La2Ni2I (P63/mmc, #194) by r²SCAN+rVV10 -> volume of the conventional unit cell 256.1 Å³, number of formula units Z 2
NaRbK2OI2 (I4mm, #107) by N12 -> unit cell volume (Z = 2) 481.6 Å³
ilmenite-type LiNbO3 (R-3, #148) by PET-OMat-S (machine-learned potential) -> conventional cell volume (hexagonal axes) 348.5 Å³, number of formula units Z 6, volume per atom 11.62 Å³
PtHf2Se4S2 (P3m1, #156) by r²SCAN+D4 -> unit cell volume (9 atoms) 212.5 Å³